1T-Li₂MnO₂, start: HSE06; DFT (HSE06); energy gap Eg of the HSE06 starting point for one-shot GW 4.30 eV